Calculated properties

According to r2SCAN meta-GGA, the scandium nitride Sc₂N (space group P6₃mc) has an ε″ (interband, 3 eV) of 5.5 and an ε″ (interband, 5 eV) of 6.7.

According to r2SCAN meta-GGA, Zn₃Al₄ intermetallic (space group C2/m) has a number of electrons in occupied 3d states per Zn atom of 9.9, a normalized first moment of the occupied Zn 3d projected density of states about E_F of -7.93 eV, a number of electrons in occupied 3p states per Al atom of 2.5 and a normalized first moment of the occupied Al 3p projected density of states about E_F of -4.42 eV.

At the r2SCAN meta-GGA level, a disordered solid solution of TiₓSc₁₋ₓB₂ (x = 0.5) (space group P6/mmm) shows an E_form of -0.99 eV per atom.

According to r2SCAN+rVV10, the (001) surface of SrSnS3 (space group Pnma) has a valence band maximum below the vacuum level of 6.60 eV.

According to r2SCAN meta-GGA, LaTe on AlGaN2(0001) has a γ_int of 0.74 J m-2.

At the r2SCAN meta-GGA level, K4TlF5 (space group I4) (on the lattice of Rb4TlF5) shows a calculated minimum direct band gap of 5.039 eV.

According to r2SCAN meta-GGA, ordered CaSe₀.₂₅S₀.₇₅ (space group Pm3̄m) has a shear modulus G of 41 GPa and a tensile modulus of 100 GPa.

At the r2SCAN meta-GGA level, SrLaSn₂ intermetallic (space group Pmc2₁) shows a slope of ln(magnetic moment) vs. ln(volume) of 2.42 and an incompressibility K of 47.1 GPa.

According to HSE12, InGa₄N₃As₂ (space group R3m) has an electronic density of states near the Fermi level (within about 0.2 eV) of 0.070 states/eV per atom.

According to r2SCAN+rVV10, the cesium strontium cadmium sulfide Cs₂SrCd₂S₄ (space group C2/m) has a V_zz(Cs) of -3.23 ×10²¹ V/m², an electric field gradient asymmetry η at the cesium nucleus of 0.36, a magnitude of the Cs quadrupole coupling constant of 0.268 MHz, a highest zero-field quadrupole resonance frequency of the Cs nuclei of 0.057 MHz, a V_zz(Sr) of 7.60 ×10²¹ V/m² and an electric field gradient asymmetry η at the strontium nucleus of 0.21.

According to r2SCAN meta-GGA, the calcium manganese iron arsenide CaMnFeAs₂ (space group I4̄m2) has a Drude plasma energy ħΩ_p of 0.47 eV, an RMS Fermi velocity of 1.31 ×10⁵ m/s, a bulk resistivity × electron mean free path of 320 ×10⁻¹⁶ Ω m², a lowest Drude plasma frequency of 0.35 eV, a maximum plasma energy ħω_p of 0.52 eV and a ρλ product along the best axis of 275 ×10⁻¹⁶ Ω m².

According to r2SCAN meta-GGA, ScAuGa (space group P-62m) has a bulk modulus of 116 GPa.